Computed values

Within PET-MAD-S 1.6+D3(BJ) (machine-learned potential), rhombohedral SrBi₂O₄ [R3̄m] is found to have a unit cell volume (hexagonal axes) of 402.2 Å³ and a number of atoms in the cell of 21.

Within r2SCAN+rVV10, monoclinic C₁₅H₁₃HgNOS₂ [Cc] is found to have a conventional cell volume (132 atoms) of 1435 Å³ and a volume per atom of 10.87 Å³.

orthorhombic La₂InGa₃Al₄ [Amm2] was studied in HSE06, where its unit cell volume equals 427.6 Å³ and its number of formula units Z equals 2.

Within HSE06, monoclinic Tl₂BiP₂S₇ [C2/c] is found to have a volume of the unit cell of 2657 Å³ and a number of atoms in the cell of 96.

trigonal MgSnTe₂ [P3m1] was studied in SCAN, where its unit cell volume equals 136.4 Å³, its number of atoms in the cell equals 4 and its volume per atom equals 34.10 Å³.

Within LDA, tetragonal Cd₂SnSiAs₄ [I4̄2m] is found to have a unit-cell volume of 403.2 Å³ and a number of formula units Z of 2.

tetragonal SnPb₃O₄ [I4mm] was studied in rev-vdW-DF2, where its cell volume V (Z = 2) equals 316.9 Å³ and its volume per atom equals 19.80 Å³.

orthorhombic ZrNbSi₂ [Pmmm] was studied in PET-OMAD-S (machine-learned potential), where its volume of the unit cell (4 atoms) equals 65.81 Å³.

monoclinic SbPO₅ [C2/c] was studied in SevenNet-l3i5 (machine-learned potential), where its unit cell volume (28 atoms) equals 361.2 Å³ and its volume per atom equals 12.90 Å³.

hexagonal ScPt₂Sn [P6₃/mmc] was studied in PBEsol, where its volume of the conventional unit cell (8 atoms) equals 146.6 Å³.

Within PBEsol, cubic NbMo [Pm3̄m] is found to have a volume of the conventional unit cell of 32.53 Å³ and a number of formula units Z of 1.

Within PBEsol, Ba4Ti3O10 [Cmce] is found to have a volume of the conventional unit cell of 922.8 Å³ and a number of formula units Z of 4.

tetragonal VSbO₄ [I4₁md] was studied in r2SCAN, where its unit-cell volume (24 atoms) equals 264.0 Å³.

Within PBEsol, orthorhombic CdHgZnSe₃ [Imm2] is found to have a volume of the unit cell (12 atoms) of 316.0 Å³ and a volume per atom of 26.33 Å³.

Within vdW-DF-cx, Nb [Im-3m] is found to have a unit cell volume of 35.34 Å³ and a number of atoms in the cell of 2.

Within r2SCAN, tetragonal CaAu₂Zn₂ [I4/mmm] is found to have a unit cell volume of 201.1 Å³ and a number of formula units Z of 2.